GaLa$_2$Pd$_4$Si$_3$ in P$\bar{4}$m2, tetragonal | r2SCAN | energy above hull (E$_{hull}$) 9 meV/atom | cohesion energy 5.04 eV per atom | DOS at E$_F$ 0.55 per eV per atom | bare linear specific-heat coefficient γ$_b$ 12.9 mJ/(mol K²) | density ρ 7.64 g/cm³
Ce$_3$N$_6$PaTh$_2$ in C2/m, monoclinic | r2SCAN | energy above hull (E$_{hull}$) 5 meV/atom | cohesion energy 6.66 eV per atom | DOS at E$_F$ 0.56 per eV per atom | bare linear specific-heat coefficient γ$_b$ 15.8 mJ/(mol K²) | density ρ 9.95 g/cm³ | SOC-corrected formation energy -1.758 eV per atom